MnFe<sub>2</sub>Co, (11-20) surface slab, t ≈ 7 Å, outermost Mn atoms replaced with Re by PBEsol (remark: doubtful) => mean nearest-neighbor separation 2.365 Å, thickness between the outermost atoms 6.163 Å, substituent–host NN distance in the slab 2.366 Å
Fe<sub>4</sub>Ir(110) (I4/m), t<sub>film</sub> = 4.6 Å by PBEsol => mean nearest-neighbor separation 2.389 Å, slab thickness between the outermost nuclei 3.641 Å, shortest interatomic distance 2.359 Å
Ba<sub>2</sub>UCuO<sub>6</sub>(100) (I4/m), t<sub>film</sub> = 5.7 Å by PBEsol => mean nearest-neighbor separation 2.032 Å, slab thickness between the outermost nuclei 4.926 Å, shortest interatomic distance 1.800 Å
Ta<sub>5</sub>V<sub>4</sub>Co (P4/mmm), lattice fixed to that of Ta<sub>5</sub>Mn<sub>4</sub>Co by PBEsol => mean nearest-neighbor separation 2.613 Å, mean distance between the vanadium site and the 8 closest atoms 2.633 Å
CsPdBr3 (C2/c), (110) surface, 19.0 Å film by r2SCAN => mean nearest-neighbor separation 2.701 Å, slab thickness between the outermost nuclei 17.55 Å, shortest interatomic distance 2.446 Å
AsSe (C2/m), on the lattice of AuSe by rVV10 => mean nearest-neighbor separation 2.910 Å, average distance from the As site to its first coordination shell 2.910 Å
Ga<sub>4</sub>N<sub>2</sub>PAs (Cm), +2.25% shear, axes [010] and [100] by r2SCAN => mean nearest-neighbor separation 2.077 Å, minimum distance from Ga to its nearest neighbors 1.955 Å, first-shell Ga bond distance (max.) 2.388 Å
orthorhombic YFeO<sub>3</sub>(001) (Pnma), t<sub>film</sub> = 5.1 Å by PBEsol => mean nearest-neighbor separation 1.933 Å, slab thickness between the outermost nuclei 4.284 Å, shortest interatomic distance 1.806 Å
Ca2Mg3Pd2 (C2/m), +2% biaxial strain in the (001) plane, other dimensions held by r2SCAN => mean nearest-neighbor separation 2.854 Å, minimum distance from Ca to its nearest neighbors 3.062 Å, first-shell Ca bond distance (max.) 3.810 Å
HfFe<sub>6</sub>Sn<sub>6</sub>(10-11) (P6/mmm), t<sub>film</sub> = 8.1 Å by PBEsol (remark: not the ground state) => mean nearest-neighbor separation 2.556 Å, slab thickness between the outermost nuclei 7.061 Å, shortest interatomic distance 2.376 Å
fcc Ru, biaxially strained by +1% in the (111) plane, cell otherwise fixed by r2SCAN => mean nearest-neighbor separation 2.686 Å, minimum distance from Ru to its nearest neighbors 2.686 Å, first-shell Ru bond distance (max.) 2.703 Å
ZrRu2Si2, (100) film, about 8 Å thick (on the ordered crystal's own axes), with Pd for the outermost Ru by PBEsol => mean nearest-neighbor separation 2.434 Å, thickness between the outermost atoms 6.234 Å, substituent–host NN distance in the slab 2.332 Å
Ba<sub>6</sub>PtAg (Amm2), lattice fixed to that of Ca<sub>6</sub>PtAg by r2SCAN => mean nearest-neighbor separation 3.169 Å, average distance from the Ba site to its first coordination shell 3.187 Å
CdHgZn<sub>2</sub>Se<sub>4</sub> (P-42m), +1.5% shear, axes [110] and [001] by HSE06 => mean nearest-neighbor separation 2.525 Å, minimum distance from Cd to its nearest neighbors 2.640 Å, first-shell Cd bond distance (max.) 2.647 Å
Cd<sub>2</sub>Hg<sub>2</sub>ZnS<sub>5</sub>(100) (I-4m2), t<sub>film</sub> = 8.1 Å by HSE06 => mean nearest-neighbor separation 2.433 Å, slab thickness between the outermost nuclei 6.670 Å, shortest interatomic distance 2.296 Å
NiCuTe(110) (F-43m), t<sub>film</sub> = 8.2 Å by PBEsol => mean nearest-neighbor separation 2.427 Å, slab thickness between the outermost nuclei 6.618 Å, shortest interatomic distance 2.387 Å
CoTi<sub>2</sub>S<sub>4</sub>(010) (C2/m), t<sub>film</sub> = 5.0 Å by PBEsol => mean nearest-neighbor separation 2.254 Å, slab thickness between the outermost nuclei 4.013 Å, shortest interatomic distance 2.173 Å
Sb<sub>3</sub>InSe<sub>2</sub>S<sub>2</sub>Te<sub>2</sub> (Cm), lattice fixed to that of Sb<sub>3</sub>GaSe<sub>2</sub>S<sub>2</sub>Te<sub>2</sub> by r2SCAN+D3(BJ) => mean nearest-neighbor separation 2.758 Å, mean distance between the indium site and the 4 closest atoms 2.708 Å